Simulation summary

* monoclinic Tl₂Cu₂NiF₆ in C2/m, No. 12: r2SCAN+U energy above hull 120 meV/atom, density 7.17 g/cm³, formation energy with spin-orbit coupling -1.711 eV/atom
* orthorhombic LiBaScTe₃ in Cmcm, No. 63: r2SCAN+rVV10 energy above hull 11 meV/atom, cohesive energy 4.22 eV/atom, density 5.30 g/cm³, formation energy with spin-orbit coupling -1.615 eV/atom
* Mg2ZnAsN in P4/mmm: DFT-r2SCAN energy above hull 89 meV/atom, cohesive energy 3.10 eV/atom, density 4.65 g/cm³
* trigonal K₂PdAs₂Se₆ in P3̄, No. 147: r2SCAN+rVV10 energy above hull 23 meV/atom, cohesive energy 3.19 eV/atom, density 4.57 g/cm³
* triclinic C₁₆H₁₅NO₅S in P1̄, No. 2: r2SCAN+rVV10 energy above hull 237 meV/atom, cohesive energy 5.00 eV/atom, density 1.51 g/cm³
* rhombohedral Rb₃NaIrO₆ in R3̄c, No. 167: DFT-r2SCAN energy above hull 22 meV/atom, cohesive energy 3.77 eV/atom, density 4.90 g/cm³, formation energy with spin-orbit coupling -1.283 eV/atom
* cubic K₄PaTa₃O₁₂ in Im3̄m, No. 229: DFT-r2SCAN energy above hull 33 meV/atom, cohesive energy 6.39 eV/atom, density 6.83 g/cm³, formation energy with spin-orbit coupling -3.008 eV/atom
* orthorhombic cesium tetrabromoaluminate in Pnma, No. 62: r2SCAN+rVV10 energy above hull 5 meV/atom, cohesive energy 3.37 eV/atom, density 3.64 g/cm³
* hexagonal LaZn₃As₃ in P6₃/mmc, No. 194: DFT-r2SCAN energy above hull 11 meV/atom, cohesive energy 3.13 eV/atom, density 5.90 g/cm³
* rhombohedral Y₂MgNiO₆ in R3̄, No. 148: r2SCAN+U energy above hull 53 meV/atom, density 5.60 g/cm³
* monoclinic aluminum selenide in Cc, No. 9: r2SCAN+rVV10 energy above hull 5 meV/atom, cohesive energy 4.11 eV/atom, density 3.91 g/cm³ [measured: density 3.91 g/cm³ (monoclinic); Al2Se3 (phase not stated): cohesive energy 3.93 eV per atom (heats of formation)]
* orthorhombic lithium cobalt silicate in Pna2₁, No. 33: r2SCAN+U energy above hull 0.0 meV/atom, density 3.34 g/cm³
* orthorhombic Ag₂SnSe₃ in Fdd2, No. 43: r2SCAN+rVV10 energy above hull 18 meV/atom, cohesive energy 3.25 eV/atom, density 6.02 g/cm³, formation energy with spin-orbit coupling -0.265 eV/atom [measured: Ag2SnSe3 (cubic): density 7.02 g/cm³ (synthesized at 6.5 GPa and 1000 C)]
* low-temperature LiGaSi₂O₆ clinopyroxene: DFT-r2SCAN energy above hull 12 meV/atom, cohesive energy 5.79 eV/atom, density 3.77 g/cm³
* triclinic K₄CoP₂S₈ in P1̄, No. 2: r2SCAN+rVV10 energy above hull 34 meV/atom, cohesive energy 3.66 eV/atom, density 2.36 g/cm³
* tetragonal K₃Zn₂HF₆ in I4/mmm, No. 139: DFT-r2SCAN energy above hull 28 meV/atom, cohesive energy 3.58 eV/atom, density 3.53 g/cm³
* Pa2Am4O11 in C2: DFT-r2SCAN energy above hull 37 meV/atom, cohesive energy 6.71 eV/atom, density 10.95 g/cm³, formation energy with spin-orbit coupling -3.629 eV/atom
* monoclinic C₆H₄BClF₃NO₂ in C2/c, No. 15: r2SCAN+rVV10 energy above hull 339 meV/atom, cohesive energy 5.06 eV/atom, density 1.84 g/cm³
* monoclinic GaAl(PO₄)₂ in C2, No. 5: DFT-r2SCAN energy above hull 8 meV/atom, cohesive energy 5.57 eV/atom, density 2.78 g/cm³
* monoclinic (SeCl₃)(AsF₆) in P2₁/c, No. 14: r2SCAN+rVV10 energy above hull 0.0 meV/atom, cohesive energy 3.05 eV/atom, density 3.12 g/cm³
* trigonal KLiFe₂Br₈ in P3̄, No. 147: r2SCAN+U+rVV10 energy above hull 21 meV/atom, density 3.71 g/cm³
* tetragonal ordered SnTe₀.₂Se₀.₈ in I4, No. 79: r2SCAN+rVV10 energy above hull 44 meV/atom, cohesive energy 3.46 eV/atom, density 6.10 g/cm³, formation energy with spin-orbit coupling -0.385 eV/atom
* tetragonal IrTaO₄ in I4₁md, No. 109: DFT-r2SCAN energy above hull 95 meV/atom, cohesive energy 6.47 eV/atom, density 10.66 g/cm³, formation energy with spin-orbit coupling -2.071 eV/atom
* monoclinic Cs₃Dy₂ScTe₆ in C2/m, No. 12: r2SCAN+rVV10 (remark: 4f levels left out) energy above hull 6 meV/atom, density 5.65 g/cm³, formation energy with spin-orbit coupling -1.585 eV/atom
* C10H20ClNO3 in Cc: r2SCAN+rVV10 energy above hull 129 meV/atom, cohesive energy 4.32 eV/atom, density 1.41 g/cm³
* LiCaGaF6 in P-31c: DFT-r2SCAN energy above hull 0.0 meV/atom, cohesive energy 4.75 eV/atom, density 3.53 g/cm³
* monoclinic Ca₄BiSbI₂ in P2/m, No. 10: r2SCAN+rVV10 energy above hull 23 meV/atom, cohesive energy 3.56 eV/atom, density 4.47 g/cm³, formation energy with spin-orbit coupling -1.403 eV/atom
* tetragonal KCO in I4/mmm, No. 139: DFT-r2SCAN energy above hull 357 meV/atom, cohesive energy 4.70 eV/atom, density 2.30 g/cm³
* orthorhombic SrZnZr₂N₄ in Cmcm, No. 63: DFT-r2SCAN energy above hull 0.0 meV/atom, cohesive energy 5.61 eV/atom, density 6.13 g/cm³
* C8H2O4F4·2H2O in P21/c: r2SCAN+rVV10 energy above hull 213 meV/atom, cohesive energy 4.94 eV/atom, density 2.00 g/cm³
* monoclinic Ag₃IrF₇ in Cm, No. 8: DFT-r2SCAN energy above hull 17 meV/atom, cohesive energy 3.40 eV/atom, density 6.76 g/cm³, formation energy with spin-orbit coupling -1.427 eV/atom
* monoclinic MgF₂·2H₂O in C2/m, No. 12: r2SCAN+rVV10 energy above hull 13 meV/atom, cohesive energy 4.06 eV/atom, density 2.27 g/cm³